Simulation summary

Q: What does r2SCAN+rVV10 give for PbGe2I6 (space group R-3)?
A: The M_tot is 0.00 μB per formula unit.

Q: What does r2SCAN meta-GGA give for YHfZrPt2AuSb4 (space group I212121)?
A: The M_tot is 0.00 μB per formula unit.